Computed values

compound  symmetry  functional  result
trigonal Cd2SeTe  P3m1  PBE+D3(BJ)  unit cell volume 126.6 Å³; number of formula units Z 1; volume per atom 31.66 Å³
monoclinic AgAu5O4  C2/m  r²SCAN  unit cell volume 331.3 Å³; number of formula units Z 2; volume per atom 16.57 Å³
monoclinic OsO4  C2/c  GGA-PBEsol  cell volume 365.6 Å³; number of atoms in the cell 20; volume per atom 18.28 Å³
trigonal TaTi2Si2C5  P3m1  r²SCAN  cell volume V 122.2 Å³; number of atoms in the cell 10; volume per atom 12.22 Å³
orthorhombic TiHfZr2  Cmmm  GGA-PBEsol  cell volume V 165.9 Å³; number of formula units Z 2
tetragonal Y2Fe14B  P4_2/mnm  MS2  volume of the unit cell 884.7 Å³; number of formula units Z 4
tetragonal ordered Mg0.5Hg0.5Te  I-42d  r²SCAN  cell volume V 553.6 Å³; number of atoms in the cell 16; volume per atom 34.60 Å³
KPt2Po3  R-3m  r2SCAN+rVV10  cell volume V (hexagonal axes, Z = 6) 1116 Å³
MnCuAl2  P4/mmm  r²SCAN  volume of the conventional unit cell 53.52 Å³; number of formula units Z 1
triclinic Sr16V12O39  P-1  r2SCAN+U  unit-cell volume (67 atoms) 837.5 Å³; volume per atom 12.50 Å³
orthorhombic In8SnBi2  Immm  r²SCAN  unit cell volume 631.4 Å³; number of formula units Z 2
rhombohedral SrCu3  R-3m  GGA-PBEsol  unit-cell volume (hexagonal axes) 230.9 Å³; number of atoms in the cell 12
HfZrNbN3  P3m1  GGA-PBE  cell volume V (12 atoms) 138.2 Å³
rock-salt CsH  Fm-3m  LDA  volume of the conventional unit cell 225.2 Å³; number of atoms in the cell 8; volume per atom 28.15 Å³
cubic LiSr4Ta3O12  Im-3m  r²SCAN  volume of the unit cell (Z = 2) 522.0 Å³
Au4AgSn3  Pmm2  GGA-PBEsol  cell volume 173.6 Å³; number of atoms in the cell 8